Computed values

Task: estimate the r2SCAN meta-GGA result for Pt5PbSn (P4/mmm).
Answer: total spin moment 0.00 μB per formula unit

Task: estimate the r2SCAN meta-GGA result for Co5NiPt2 (#123).
Answer: total spin moment 11.37 μB per formula unit